compound; symmetry; system; functional; avg. surface energy γs [J/m²]; mean tensile surface stress τ (in-plane average) [N/m]
L12 LaSn3(100) surface; -; outermost layer 2 Sn, subsurface LaSn and, on the other side, outermost layer LaSn, subsurface 2 Sn; DFT-r2SCAN; 0.70; 1.4
FeNiAl2; P4/mmm; (001) surface, ending in FeNi over 2 Al and, on the other side, ending in 2 Al over FeNi; DFT-r2SCAN; 2.53; 2.2